Calculated properties

Crystal; Space group; System; Theory; Median phonon MFP for thermal transport [nm]; Median group velocity of heat-carrying phonons [km s⁻¹]; Median lifetime of heat-carrying phonons [ps]
zinc diselenite; Pbcn, #60; T = 300 K; r2SCAN; 16; 2.1; 6.7
rhombohedral neodymium aluminum borate; -; T = 600 K; r2SCAN; 9.1; 3.3; 2.5
orthorhombic NiLi2O2; -; T = 300 K; r2SCAN+U; 49; 4.6; 9.9
BeSiAsP; I212121; at 600 K; r2SCAN; 270; 3.8; 67